Crystal & Space group & Method & Result \\
\hline
niobium molybdenum germanide (Nb2MoGe2) & P4/mbm, no. 127 & PBEsol & cell volume 159.2 Å³; number of atoms in the cell 10 \\
Mg-Zr-Co-In compound MgZrCoIn & F-43m, no. 216 & optB86b-vdW & cell volume 270.8 Å³; number of formula units Z 4 \\